| Crystal | Space group | Theory | Mean-field transition temperature TMF without 4f moments [K] | Paramagnetic Curie temperature θp with 4f moments omitted [K] | Spin-wave bandwidth [meV] | Largest spin-wave velocity [km s⁻¹] |
|---|---|---|---|---|---|---|
| Dy₃FeGaS₇ | P6₃ | r2SCAN | 309 | -315 | 41 | 19 |